First-principles data

r2SCAN meta-GGA predicts that ScMgZn2 [Fm-3m, No. 225] has an electron phonon coupling lambda of 0.26, a three lowest branches share of lambda of 42 %, a superconducting temperature of 0.00 K, a superconducting temperature anisotropic of 0.00 K, a Sommerfeld coefficient with phonon enhancement of 3.8 mJ/(K² mol of formula units) and a states of both spins at Fermi level of 0.32 per eV per atom.

r2SCAN meta-GGA gives Y4Ru3Zn [P4/mmm, No. 123] an electron phonon coupling lambda of 0.23, a three lowest branches share of lambda of 22 %, a superconducting temperature of 0.00 K, a superconducting temperature anisotropic of 0.00 K, a Sommerfeld coefficient with phonon enhancement of 12 mJ/(K² mol of formula units) and a states of both spins at Fermi level of 0.52 per eV per atom.